Simulation summary

## baddeleyite-type HfO2, complex formed by Li at an interstitial site and a N substitutional on O
r²SCAN results
remark: some electrons of N_O–Li_i(-2) may be the host's own; some electrons of Li_i(-1) may be the host's own
E_bind for (N(O)-Li(i))²⁻ formed from N(O)⁻ + Li(i)⁻ (positive if bound): -0.05 eV

## monoclinic ZrO2 [P2_1/c, monoclinic], complex formed by a Sr substitutional on Zr and a Mg substitutional on Zr
PBE0 results
remark: the host may rearrange around Mg_Zr–Sr_Zr(-2)
E_bind for (Mg(Zr)-Sr(Zr))²⁻ formed from Mg(Zr)⁰ + Sr(Zr)²⁻ (positive if bound): 1.22 eV

## alpha-GaN, complex formed by a missing N atom and a C substitutional on N
HSE06 results
remark: the host may rearrange around C_N(+3)
E_bind for p-type limit, EF = Ev (positive if bound): 0.47 eV

## α-quartz SiO2 [P3_221, trigonal], complex formed by a C substitutional on Si and an As substitutional on Si
HSE06 results
remark: the host may rearrange around As_Si–C_Si(-1); some electrons of C_Si(-2) may be the host's own; the host may rearrange around C_Si(-2)
E_bind for n-type limit, EF = Ec (positive if bound): 1.14 eV

## HfZrO4 [Pc], La on Hf's site next to Si on Hf's site, an ordered alloy
HSE06 results
remark: La_Hf–Si_Hf(-1) can rearrange into a lower defect
E_bind for (La(Hf)-Si(Hf))⁻ formed from La(Hf)⁻ + Si(Hf)⁰ (positive if bound): 0.58 eV